DFT results

compound, symmetry, theory, result
IrSrGe₃, "Fmm2, no. 42", optB88-vdW, cell volume V (Z = 4) 427.7 Å³; volume per atom 21.39 Å³
Fe, "Im3̄m, no. 229", LDA, volume of the conventional unit cell (2 atoms) 20.83 Å³; volume per atom 10.41 Å³
Nb₄Cu₂O₁₁, "Cc, no. 9", r2SCAN+U, volume of the unit cell 839.8 Å³; number of atoms in the cell 68; volume per atom 12.35 Å³
ZnTe, F-43m, r²SCAN, volume of the unit cell 228.6 Å³; number of formula units Z 4
TlZnMoO4(OH), Pnma, r²SCAN, conventional cell volume 492.5 Å³; number of formula units Z 4
Ga₆MnLa, "P4/mmm, no. 123", r²SCAN, unit cell volume (8 atoms) 151.7 Å³
VLaO₄, "I4₁/a, no. 88", GGA-PBEsol, volume of the unit cell 316.4 Å³; number of formula units Z 4; volume per atom 13.18 Å³
SnMgO₃, "R3m, no. 160", SevenNet-0+D3(BJ) (machine-learned potential), "conventional cell volume (hexagonal axes, Z = 3) 178.3 Å³; volume per atom 11.88 Å³"
CsBr₂F, "P4/mmm, no. 123", r2SCAN+rVV10, cell volume V (Z = 1) 128.5 Å³
MoZrSi₆, "P4/mmm, no. 123", r2SCAN+rVV10, volume of the unit cell (Z = 1) 116.5 Å³; volume per atom 14.56 Å³
BaZnBO₃F, "P6̄, no. 174", r²SCAN, unit cell volume 95.27 Å³; number of formula units Z 1
Al₂NP, "R3m, no. 160", GGA-PBEsol, "cell volume V (hexagonal axes, 12 atoms) 179.4 Å³"
GaInNAs, "R3m, no. 160", PET-MAD-S 1.6 (machine-learned potential), volume of the conventional unit cell (hexagonal axes) 227.5 Å³; number of formula units Z 3
ordered Si₀.₅Sn₀.₂₅Ge₀.₂₅, "P4/mmm, no. 123", r²SCAN, unit cell volume 80.33 Å³; number of atoms in the cell 4; volume per atom 20.08 Å³
MgBeSi2N4, I-4, GGA-PBE, unit cell volume (Z = 2) 154.4 Å³; volume per atom 9.650 Å³
BaC₄O₄, "I4/mcm, no. 140", r2SCAN+rVV10, cell volume (36 atoms) 494.3 Å³